First-principles data

| Crystal | Space group | Functional | Result |
|---|---|---|---|
| WFeRu2 | #123 | r2SCAN + spin-orbit coupling | iron orbital moment m_orb for S ∥ c 0.060 μ_B; orbital contribution to the Fe magnetic moment with spins oriented along the a axis 0.055 μ_B |
| ilmenite-type MnVO3 | #2 | r2SCAN + spin-orbit coupling | Mn orbital magnetic moment (spin quantization axis along [−0.96 1 −0.16]) -0.003 μ_B; V orbital magnetic moment (spin quantization axis along [−0.96 1 −0.16]) -0.020 μ_B; Mn orbital magnetic moment (spin quantization axis along [−0.63 −0.44 1]) -0.002 μ_B; V orbital magnetic moment (spin quantization axis along [−0.63 −0.44 1]) -0.014 μ_B |
| VSb(PO4)2 | #11 | r2SCAN + spin-orbit coupling | V orbital moment for magnetization along the b axis -0.045 μ_B |
| Ti5Fe4Pt | P4/mmm | r2SCAN + spin-orbit coupling | platinum orbital moment m_orb for S ∥ c 0.013 μ_B; orbital contribution to the Pt magnetic moment with spins oriented along the a axis 0.022 μ_B |
| GaCrTiO6 | #102 | r2SCAN + spin-orbit coupling | chromium orbital moment m_orb for S ∥ c -0.019 μ_B; orbital contribution to the Cr magnetic moment with spins oriented along the a axis -0.018 μ_B |
| W2CoIr5 | #38 | r2SCAN + spin-orbit coupling | orbital contribution to the Co magnetic moment with spins oriented along the a axis 0.069 μ_B |
| FeCoAlSi | #47 | r2SCAN + spin-orbit coupling | iron orbital moment m_orb for S ∥ c 0.006 μ_B |
| CoPt5Zn4 | #123 | r2SCAN + spin-orbit coupling | cobalt orbital moment m_orb for S ∥ c 0.110 μ_B; orbital contribution to the Co magnetic moment with spins oriented along the a axis 0.039 μ_B |
| CrNiAl2 | #123 | r2SCAN + spin-orbit coupling | nickel orbital moment m_orb for S ∥ c 0.011 μ_B; orbital contribution to the Ni magnetic moment with spins oriented along the a axis 0.024 μ_B |
| FeCo2RhN | P4/mmm | r2SCAN + spin-orbit coupling | orbital contribution to the N magnetic moment with spins oriented along the a axis 0.003 μ_B |
| CuMnGaO4 | #91 | r2SCAN + spin-orbit coupling | copper orbital moment m_orb for S ∥ c 0.026 μ_B; manganese orbital moment m_orb for S ∥ c -0.014 μ_B; orbital contribution to the Cu magnetic moment with spins oriented along the a axis 0.028 μ_B; orbital contribution to the Mn magnetic moment with spins oriented along the a axis -0.015 μ_B |
| TaMnRu2 | #123 | r2SCAN + spin-orbit coupling | tantalum orbital moment m_orb for S ∥ c -0.008 μ_B; ruthenium orbital moment m_orb for S ∥ c 0.001 μ_B; orbital contribution to the Ta magnetic moment with spins oriented along the a axis -0.002 μ_B; orbital contribution to the Ru magnetic moment with spins oriented along the a axis -0.008 μ_B |
| MnCo2Ni5 | Fmm2 | r2SCAN + spin-orbit coupling | Co orbital moment for magnetization along the b axis 0.077 μ_B; cobalt orbital moment m_orb for S ∥ c 0.073 μ_B |
| MnPd5Au2 | Pbam | r2SCAN + spin-orbit coupling | gold orbital moment m_orb for S ∥ c 0.008 μ_B; Au orbital moment for magnetization along the b axis 0.008 μ_B |
| CoBe5 | #216 | r2SCAN + spin-orbit coupling | orbital contribution to the Co magnetic moment with spins oriented along the a axis 0.014 μ_B |
| Ta2Co2Au | #127 | r2SCAN + spin-orbit coupling | cobalt orbital moment m_orb for S ∥ c 0.044 μ_B; orbital contribution to the Co magnetic moment with spins oriented along the a axis 0.054 μ_B |